At the r2SCAN+rVV10 level, Ba6As3P (P21/c) shows a C44 of 10.9 GPa, a C55 of 0.9 GPa, a C66 of 12.5 GPa, a C15 of -0.5 GPa, a C25 of 0.9 GPa and a C35 of -0.8 GPa.

According to r2SCAN+rVV10, KGeTe3 (P-1) has a C45 of 2.8 GPa, a C46 of -1.8 GPa and a C56 of -0.9 GPa.